Computed values

With rev-vdW-DF2, we obtain for InAl2Ga3Se5S (Cm, No. 8) an E_f of -0.64 eV per atom.
With r2SCAN meta-GGA, we obtain for V2WMo2 intermetallic (C2/m, No. 12) an E_f of -0.12 eV per atom.